Calculations on Rb$_2$CN$_2$ in C2/m with r2SCAN meta-GGA yield a cell volume V of 206.8 Å³ and a number of formula units Z of 2.
With r2SCAN meta-GGA, we obtain for TmMg$_5$Ir$_4$ in P4/m a cell volume (Z = 1) of 164.6 Å³.